Simulation summary

LaPdGa6 (space group P4/mmm)
functional: DFT (r2SCAN)
vibrational entropy (50 K): 38.4 J/(mol K)
vibrational entropy (100 K): 114.4 J/(mol K)
vibrational entropy (200 K): 228.8 J/(mol K)
vibrational entropy (298 K): 304.0 J/(mol K)
vibrational entropy (600 K): 440.0 J/(mol K)
vibrational entropy (1000 K): 541.6 J/(mol K)

monoclinic InSbSe (space group Cm)
functional: r2SCAN+rVV10
vibrational entropy (50 K): 24.9 J/(mol K)
vibrational entropy (100 K): 57.0 J/(mol K)
vibrational entropy (200 K): 101.4 J/(mol K)
vibrational entropy (298 K): 129.9 J/(mol K)
vibrational entropy (600 K): 181.2 J/(mol K)
vibrational entropy (1000 K): 219.0 J/(mol K)

ε-ZnO2H2
functional: DFT (r2SCAN)
vibrational entropy (50 K): 7.0 J/(mol K)
vibrational entropy (100 K): 22.0 J/(mol K)
vibrational entropy (200 K): 50.5 J/(mol K)
vibrational entropy (298 K): 74.5 J/(mol K)
vibrational entropy (600 K): 131.5 J/(mol K)
vibrational entropy (1000 K): 182.0 J/(mol K)
experimental value: standard entropy 81.2 J/(mol K) (single crystal, 298 K)

monoclinic SnHgCu2Se2S2 (space group C2)
functional: DFT (r2SCAN)
vibrational entropy (50 K): 55.2 J/(mol K)
vibrational entropy (100 K): 128.0 J/(mol K)
vibrational entropy (200 K): 237.6 J/(mol K)
vibrational entropy (298 K): 310.4 J/(mol K)
vibrational entropy (600 K): 445.6 J/(mol K)
vibrational entropy (1000 K): 546.4 J/(mol K)

orthorhombic CaNa5Br7 (space group Cmcm)
functional: r2SCAN+rVV10
vibrational entropy (50 K): 87 J/(mol K)
vibrational entropy (100 K): 228 J/(mol K)
vibrational entropy (200 K): 422 J/(mol K)
vibrational entropy (298 K): 546 J/(mol K)
vibrational entropy (600 K): 768 J/(mol K)
vibrational entropy (1000 K): 933 J/(mol K)

monoclinic MgCuBaF7 (space group P21/c)
functional: DFT (r2SCAN)
vibrational entropy (50 K): 17 J/(mol K)
vibrational entropy (100 K): 62 J/(mol K)
vibrational entropy (200 K): 158 J/(mol K)
vibrational entropy (298 K): 235 J/(mol K)
vibrational entropy (600 K): 394 J/(mol K)
vibrational entropy (1000 K): 517 J/(mol K)

ZnCoF4 (space group P21/c)
functional: r2SCAN+U
vibrational entropy (50 K): 9.0 J/(mol K)
vibrational entropy (100 K): 36.6 J/(mol K)
vibrational entropy (200 K): 97.2 J/(mol K)
vibrational entropy (298 K): 145.2 J/(mol K)
vibrational entropy (600 K): 241.2 J/(mol K)
vibrational entropy (1000 K): 315.6 J/(mol K)

monoclinic VTi2C2 (space group C2/m)
functional: DFT (r2SCAN)
vibrational entropy (50 K): 1.5 J/(mol K)
vibrational entropy (100 K): 11.5 J/(mol K)
vibrational entropy (200 K): 43.5 J/(mol K)
vibrational entropy (298 K): 75.0 J/(mol K)
vibrational entropy (600 K): 147.5 J/(mol K)
vibrational entropy (1000 K): 207.5 J/(mol K)